Calculated properties

According to r2SCAN, orthorhombic Ag3Y6Al2In (Immm, no. 71) has a density of states N(E) averaged over approximately EF ± 0.4 eV of 0.633 states/eV per atom.
At the r2SCAN with HSE06 band edges level, a Mg-on-In substitution (Mg_{In}) in rhombohedral Y3InO6 (R-3, no. 148) (crystallographic site 3a located at 0, 0, 0) shows a number of unpaired electrons per defect of charge +1 of 0.00, a number of unpaired electrons per defect of charge 0 of 1 and a number of unpaired electrons per defect of charge -1 of 0.00.
According to r2SCAN, Cd2(SeO3)F2 (Pnma) has an energy above the convex hull of 0.0 meV atom⁻¹, an atomisation energy per atom of 3.52 eV per atom and a mass density of 5.39 g/cm^3.
According to r2SCAN with the coupling to phonons, Sc4NbN5 (I4/m) has a r2SCAN Sommerfeld coefficient of 9.82 mJ/(mol K²).
At the r2SCAN+rVV10 level, the (10-10) face of hexagonal K6MnS4 (P6_3mc, no. 186) (K-terminated, with 2 K beneath) shows a sphere-integrated magnetic moment of the topmost manganese atoms of 4.19 Bohr magnetons.
According to r2SCAN with HSE06 band edges, an As vacancy defect (Vac_{As}) in α-BaZn2As2 (Pnma, no. 62) (growth environment most conducive to this defect, lattice site 4c (0.35, 0.25, 0.04)) (remark: further charges may be stable) has a midgap formation energy of 1.87 eV.
At the r2SCAN level, monoclinic TaNiP (P2_1/m, no. 11) shows a mean imaginary part of the interband dielectric function from 800 to 2500 nm of 39.
At the r2SCAN+rVV10 level, monoclinic NdPO4(001) on cubic Xe(110) shows an ideal work of separation (W_sep) of 0.19 J m⁻², a minimum interfacial distance of 3.43 Å and an interface dipole of 0.63 eV.
At the r2SCAN+U level, CsNaFeO3 (Cmcm) shows a me* of 2.50 m0.
According to r2SCAN, ErPd2In (Fm-3m) has a Fermi-level density of states of 0.46 per eV per atom.
At the r2SCAN level, tetragonal Mg2VPt9 (P4/mmm, no. 123) shows a highest spin moment in any atom-centred sphere of 1.09 Bohr magnetons.
At the r2SCAN with HSE06 band edges level, a Zr-on-Sc substitution (Zr_{Sc}) in rhombohedral Sc3InS6 (R3, no. 146) (3a (0, 0, 0.2), allowed μi giving the lowest defect ΔHf) shows a midgap formation energy of -0.35 eV.
According to rVV10, trigonal AlPSiS (P3m1, no. 156) has a harmonic mean of the directional hole effective masses of 0.456 m0, a G_VRH of 22.58 GPa, a Young's modulus E in the Hill approximation of 56.75 GPa, a C11 of 136.6 GPa and a C12 of 30.72 GPa.
According to r2SCAN+rVV10, orthorhombic CaSnSb (Cmcm, no. 63) has a Fermi-level density of states of 0.43 per eV per atom.
According to r2SCAN, monoclinic Al4As2S3 (C2, no. 5) has a calculated VBM–CBM gap of 2.35 eV.
According to r2SCAN+rVV10, tetragonal LaEu2SnN (P4/mmm, no. 123) has a N_5d(EF) of La in states/(eV·La atom) of 0.12, a N_4f(EF) of La in states/(eV·La atom) of 0.016, a N_5d(EF) of Eu in states/(eV·Eu atom) of 0.080, a N_4f(EF) of Eu in states/(eV·Eu atom) of 1.31, a N_5s(EF) of Sn in states/(eV·Sn atom) of 0.002 and a N_5p(EF) of Sn in states/(eV·Sn atom) of 0.071.
At the PET-OMat-S (machine-learned potential) level, monoclinic In2Ga2PNAs2 (Pm, no. 6) shows a maximum zone-centre vibrational frequency of the computational cell of 495.2 1/cm and an E_mix (ref. InGaNAs and InGaPAs, both Pmn21) of 23.39 meV atom⁻¹.
At the r2SCAN level, Na3CeNp2N6 (C2/m) shows a number of 5d electrons per cerium atom in filled states of 1.7, a band center ε_5d − EF of occupied Ce states of -3.30 eV, a number of 4f electrons per cerium atom in filled states of 1.0, a band center ε_4f − EF of occupied Ce states of -1.93 eV, a number of 6d electrons per neptunium atom in filled states of 1.8 and a band center ε_6d − EF of occupied Np states of -3.66 eV.
At the r2SCAN, from the Fermi surface level, orthorhombic ZrMoAl (Imma, no. 74) shows a ⟨ħω_p⟩ of 4.23 eV.
According to r2SCAN+rVV10 with HSE06 band edges, the tetragonal InGaP2(100) [zincblende (110)]/tetragonal CuInS2(110) heterointerface (remark: not checked against measurements) has a valence band offset Ev(InGaP2) − Ev(CuInS2) of 0.17 eV and a conduction band offset Ec(InGaP2) − Ec(CuInS2) of 0.77 eV.
At the r2SCAN+rVV10 level, rhombohedral TlLa7Cl12 (R-3, no. 148) shows a shortest La–Cl distance of 2.89 Å and a shortest Tl–La distance of 3.08 Å.
According to r2SCAN with HSE06 band edges, a Ge vacancy defect (Vac_{Ge}) in monoclinic Ca4GeN4 (P2_1/c, no. 14) has a number of unpaired electrons per defect of charge -2 of 0.00.
According to DD-r2SCANH with spin-orbit coupling, B2 thallous chloride (after r2SCAN+rVV10 structural relaxation) has a calculated minimum direct band gap of 3.22 eV. Experimentally, it has a smallest direct gap of 3.42 eV.
According to HSE06, a N-on-Te substitution (N_{Te}) in monoclinic Cu2CdGeTe2Se2 (C2, no. 5) has a (0/-) level relative to the valence band maximum of 0.04 eV and a (0/-) level's depth below the conduction band minimum of 0.75 eV.